hexagonal ZnBaSi in P63/mmc, No. 194 by r2SCAN meta-GGA → vib. entropy (50 K) 15.6 J/(mol K), vib. entropy (100 K) 44.4 J/(mol K), vib. entropy (200 K) 86.7 J/(mol K), vib. entropy (298 K) 114.3 J/(mol K), vib. entropy (600 K) 165.3 J/(mol K), vib. entropy (1000 K) 203.1 J/(mol K)
hexagonal Zn2CuSr2P3 in P63/mmc, No. 194 by r2SCAN meta-GGA → constant-volume heat capacity (Cv, 50 K) 54.4 J/(mol K), constant-volume heat capacity (Cv, 100 K) 121.6 J/(mol K), constant-volume heat capacity (Cv, 200 K) 172.0 J/(mol K), constant-volume heat capacity (Cv, 298 K) 185.6 J/(mol K), constant-volume heat capacity (Cv, 600 K) 196.0 J/(mol K), constant-volume heat capacity (Cv, 1000 K) 198.4 J/(mol K)
AlB2-type NbB2 in P6/mmm, No. 191, +1.2% (10-10) biaxial strain by PBEsol+DMFT → γ_el 2.769 mJ/(mol K²); vs lab value: unstrained NbB2 (P6/mmm): Sommerfeld coefficient 2.361 mJ/(mol K²)
tetragonal Ir2SmSi2 in I4/mmm, No. 139 by r2SCAN meta-GGA → equilibrium volume at room temperature 16.89 Å³/atom, ρ(300 K) 11.62 g/cm3, static-lattice bulk modulus 179 GPa, bulk modulus at 0 K 177 GPa, bulk modulus at room temperature 173 GPa, heat capacity at constant pressure (T = 300 K) 114.0 J/(mol K)
monoclinic IrAg2Na3O6 in C2/m, No. 12 by r2SCAN meta-GGA → energy above the ground-state hull 56 meV/atom, cohesive energy 3.74 eV atom⁻¹, density of states at the Fermi level 0.27 per eV per atom, unrenormalized Sommerfeld coefficient γ_0 7.7 mJ/(mol K²), density 6.36 g/cm3, DFT+SOC formation energy -0.988 eV atom⁻¹
amorphous Co83Zr10Ta7 by r2SCAN meta-GGA (remark: a learned potential made the glass; some cells are partly ordered) → vibrational entropy S_vib at room temperature 3.79 k_B per atom, zero-point vibrational energy 33.9 meV/atom
PdSn by r2SCAN meta-GGA → (V_compound − V_elements)/V_elements -8.48 %, ΔH_f -111.0 kJ/mol, signed distance to the convex hull of competing phases (negative if stable) -14.6 kJ/mol, tensile modulus 109 GPa, bulk modulus of elasticity 110 GPa, shear modulus G 41 GPa
cubic Ga2RuNi in Fm-3m, No. 225 by r2SCAN meta-GGA → energy above the ground-state hull 59 meV/atom, cohesive energy 4.50 eV atom⁻¹, density of states at the Fermi level 0.44 per eV per atom, unrenormalized Sommerfeld coefficient γ_0 4.16 mJ/(mol K²), density 9.73 g/cm3
orthorhombic MnAg2SbS4 in Pmn21, No. 31 by r2SCAN meta-GGA → energy above the ground-state hull 83 meV/atom, cohesive energy 3.28 eV atom⁻¹, density of states at the Fermi level 0.07 per eV per atom, unrenormalized Sommerfeld coefficient γ_0 1.28 mJ/(mol K²), density 4.54 g/cm3, DFT+SOC formation energy -0.361 eV atom⁻¹
cubic In2Ni21P6 in Fm-3m, No. 225 by r2SCAN meta-GGA → energy above the ground-state hull 0.0 meV/atom, cohesive energy 4.65 eV atom⁻¹, density of states at the Fermi level 0.39 per eV per atom, unrenormalized Sommerfeld coefficient γ_0 26.7 mJ/(mol K²), density 8.23 g/cm3
tetragonal AuRhFe2 in P4/mmm, No. 123 by r2SCAN meta-GGA → energy above the ground-state hull 97 meV/atom, cohesive energy 4.60 eV atom⁻¹, density of states at the Fermi level 0.62 per eV per atom, unrenormalized Sommerfeld coefficient γ_0 5.88 mJ/(mol K²), density 12.17 g/cm3, DFT+SOC formation energy -0.070 eV atom⁻¹
Ca4Cu3Si in Pmm2 by r2SCAN meta-GGA → energy above the ground-state hull 46 meV/atom, cohesive energy 3.31 eV atom⁻¹, density of states at the Fermi level 0.50 per eV per atom, unrenormalized Sommerfeld coefficient γ_0 9.44 mJ/(mol K²), density 3.28 g/cm3
La4BiAs2 in Cmcm by r²SCAN+rVV10 → energy above the ground-state hull 37 meV/atom, cohesive energy 5.06 eV atom⁻¹, density of states at the Fermi level 0.63 per eV per atom, unrenormalized Sommerfeld coefficient γ_0 10.50 mJ/(mol K²), density 6.59 g/cm3, DFT+SOC formation energy -1.407 eV atom⁻¹
tetragonal CuRuNb in I4mm, No. 107 by PBEsol+DMFT → γ_el 6.189 mJ/(mol K²)
trigonal ZrHf2Ba3O9 in P-3m1, No. 164 by r2SCAN meta-GGA → constant-volume heat capacity (Cv, 50 K) 75 J/(mol K), constant-volume heat capacity (Cv, 100 K) 168 J/(mol K), constant-volume heat capacity (Cv, 200 K) 267 J/(mol K), constant-volume heat capacity (Cv, 298 K) 312 J/(mol K), constant-volume heat capacity (Cv, 600 K) 356 J/(mol K), constant-volume heat capacity (Cv, 1000 K) 368 J/(mol K)
B11 AgTi by PBEsol+DMFT → γ_el 1.884 mJ/(mol K²)